Computed values

| crystal | symmetry | functional | result |
|---|---|---|---|
| rubidium potassium gold oxide (Rb2KAuO) | P4/mmm, tetragonal | GGA-PBEsol | unit cell volume 156.5 Å³; number of formula units Z 1; volume per atom 31.29 Å³ |
| actinium rhodium oxide (AcRhO3) | Pm-3m, cubic | r²SCAN | unit cell volume 64.70 Å³; number of atoms in the cell 5 |
| HfGeO4 | I41/amd | r²SCAN+D3(BJ)-ATM | conventional cell volume (24 atoms) 277.3 Å³; volume per atom 11.55 Å³ |
| TaZrC2 | R-3m | PET-OMat-S (machine-learned potential) | conventional cell volume (hexagonal axes) 144.5 Å³; number of atoms in the cell 12 |
| Ga3InNAs3 | Amm2, orthorhombic | r²SCAN | unit cell volume (Z = 2) 336.0 Å³ |
| lead tin telluride (PbSnTe2) | R-3m, rhombohedral | GGA-PBE | volume of the conventional unit cell (hexagonal axes) 408.4 Å³; number of atoms in the cell 12 |
| Ga3InTeSe3 | P3m1, trigonal | PET-OMat-S+D3(BJ) (machine-learned potential) | volume of the conventional unit cell 215.6 Å³; number of formula units Z 1 |
| tungsten molybdenum iridium oxide (WMoIr2O8) | Pmmm, orthorhombic | GGA-PBE | cell volume V (12 atoms) 135.2 Å³ |